Within DFT (r2SCAN), Sr2UO5 (P21/c) is found to have an average net Bader charge per Sr atom of 1.63 e, an average net Bader charge per U atom of 2.95 e and an average net Bader charge per O atom of -1.24 e.
Co<sub>5</sub>Zn (P-62m) was studied in DFT (r2SCAN), where its Co 3d PDOS at E<sub>F</sub> (states/eV/Co atom) equals 0.60 and its Zn 3d PDOS at E<sub>F</sub> (states/eV/Zn atom) equals 0.022.
Within DFT (r2SCAN), CaMnNI (Pmmn) is found to have an enthalpy of formation of -1.10 eV atom⁻¹.
Within DFT (r2SCAN), V5As4 (I4/m) is found to have a resistivity–mean free path product along the worst axis of 46.4 ×10⁻¹⁶ Ω m².
Within DFT (r2SCAN), SrMgGa (P4/nmm) is found to have a R at λ = 450 nm of 45 %, a R at λ = 550 nm of 62 %, a R at λ = 633 nm of 61 % and a R at λ = 650 nm of 60 %.
LiGaCl<sub>3</sub> (Pnma) was studied in DFT (r2SCAN), where its rms displacement of Li along the a axis at 298 K equals 0.206 Å, its root-mean-square displacement of lithium atoms along b at 298 K equals 0.229 Å, its rms thermal displacement of Li atoms parallel to c at 298 K equals 0.218 Å, its rms displacement of Ga along the a axis at 298 K equals 0.126 Å, its root-mean-square displacement of gallium atoms along b at 298 K equals 0.138 Å and its rms thermal displacement of Ga atoms parallel to c at 298 K equals 0.131 Å.
Within DFT-PBEsol, HfPtPdAg (I-4m2) is found to have a softest optical mode frequency at q = 0 (negative if unstable) of 116.0 cm⁻¹.
Y2Ni8InSnAl4 (C2/m) was studied in DFT-PBEsol, where its enthalpy of formation equals -0.42 eV atom⁻¹.
Within r2SCAN+rVV10, CsGd<sub>2</sub>CuSe<sub>3</sub>S (Cmcm) is found to have an E<sub>hull</sub> of 0.0 meV/atom, a cohesive energy per atom of 4.86 eV atom⁻¹ and a mass density of 6.09 g/cm³.
Within r2SCAN+U, Na<sub>2</sub>Mn(SO<sub>4</sub>)<sub>2</sub>·2H<sub>2</sub>O (P2<sub>1</sub>/c) is found to have a magnitude of C<sub>Q</sub>(Mn) of 26.0 MHz, a highest zero-field quadrupole resonance frequency of the Mn nuclei of 7.09 MHz, an electric field gradient V<sub>zz</sub> at S of -1.22 ×10²¹ V/m², a η<sub>Q</sub>(S) of 0.59, a magnitude of C<sub>Q</sub>(S) of 2.05 MHz and a highest zero-field quadrupole resonance frequency of the S nuclei of 1.08 MHz.
NiThF<sub>6</sub> (Fm-3m) was studied in r2SCAN+U, where its electric field gradient V<sub>zz</sub> at Ni equals 0.00 ×10²¹ V/m², its electric field gradient V<sub>zz</sub> at Th equals -0.019 ×10²¹ V/m², its η<sub>Q</sub>(Th) equals 0.00, its magnitude of C<sub>Q</sub>(Th) equals 1.46 MHz, its highest zero-field quadrupole resonance frequency of the Th nuclei equals 0.437 MHz and its electric field gradient V<sub>zz</sub> at F equals 6.77 ×10²¹ V/m².
Within hybrid DFT (HSE06), Y<sub>2</sub>MgS<sub>4</sub> (I-4m2) is found to have a calculated band gap E<sub>g</sub> of 1.79 eV. Experiment gives Y2MgS4 (monoclinic) a band gap of 2.38 eV.